Computed values

La3YBi2 [P-4m2]
functional: r2SCAN+rVV10
bulk modulus: 52 GPa

hexagonal CaTa₄O₁₁(11-20) covered by trigonal ZrS₂(0001)
functional: r2SCAN+rVV10
work of separation: 0.270 J/m²
shortest distance across: 1.90 Å
interface dipole: 0.404 eV

potassium manganese protactinium selenide (KMnPaSe₄) [P2₁/m]
functional: r2SCAN+rVV10
sizes of spin moments (with spin-orbit coupling, Mn): 3.96 μB
sizes of spin moments (with spin-orbit coupling, Pa): 0.16 μB

Cs₂Zn(SO₄)₂·6H₂O [P2₁/c]
functional: r2SCAN meta-GGA
mean electron effective mass: 0.51 m_e